Calculated properties

Within DFT-r2SCAN, Ni₃Ge (space group Fm3̄m, No. 225) is found to have an unscreened free-carrier plasma energy ħω_p of 6.08 eV, a lowest plasmon energy of 16.36 eV, a LSPR quality factor −ε′/ε″ (λ = 633 nm) of 0.31, a solar absorptivity of the opaque material of 39 %, a daylight transmission at 10 nm thickness of 35 % and an average interband dielectric loss factor ε″ over the 800–2500 nm band of 21. Within optB88-vdW, D022 VAl₃ (under +3.6% shear between [100] and [001]) is found to have a DOS near EF (about ±0.2 eV) of 0.242 states/eV per atom and an average Fermi velocity of 1.953 10⁵ m/s.